PET-MAD-S 1.6 (machine-learned potential) predicts that In₄NAs₃ [Amm2, No. 38] has a wavenumber of the lowest-lying optical phonon at the Brillouin zone centre (negative if imaginary) of 36.51 cm^-1.

r2SCAN meta-GGA predicts that PtNi [R-3m] (on the lattice of CuNi) has a wavenumber of the lowest-lying optical phonon at the Brillouin zone centre (negative if imaginary) of 175.8 cm^-1.

MACE-MPA-0 (machine-learned potential) predicts that titanium zirconium tin carbide (TiZrSnC) [P6₃mc, No. 186] has a wavenumber of the lowest-lying optical phonon at the Brillouin zone centre (negative if imaginary) of 68.47 cm^-1.

DFT (PBEsol) gives the W-Ir-Cu compound W₂IrCu [I4/mmm, No. 139] a wavenumber of the lowest-lying optical phonon at the Brillouin zone centre (negative if imaginary) of 99.51 cm^-1.

DFT (PBEsol) predicts that Cs2ZnCl4 [I4/mmm] has a wavenumber of the lowest-lying optical phonon at the Brillouin zone centre (negative if imaginary) of 21.33 cm^-1, a one-third of the trace of the high-frequency dielectric tensor of 3.113, an isotropically averaged refractive index n(λ → ∞) of 1.764 and a birefringence (ne − no) of -0.053. In the lab, Cs2ZnCl4 (Pnma) shows a refractive index of 1.59 (at 589 nm, middle principal value).

DFT (PBEsol) predicts that Mg₂Cd₄S₅Se [Pmm2, No. 25] has a wavenumber of the lowest-lying optical phonon at the Brillouin zone centre (negative if imaginary) of 44.91 cm^-1.

DFT (PBEsol) gives tungsten germanide (WGe₂) [I4/mmm, No. 139] (uniaxial strain ∥ [100]: +1.5%, transverse dimensions constant) a wavenumber of the lowest-lying optical phonon at the Brillouin zone centre (negative if imaginary) of 163.5 cm^-1.

PET-MAD-S 1.6 (machine-learned potential) predicts that CsCl-type NiAl (+2% uniaxial strain parallel to [110]) has a wavenumber of the lowest-lying optical phonon at the Brillouin zone centre (negative if imaginary) of 288.6 cm^-1.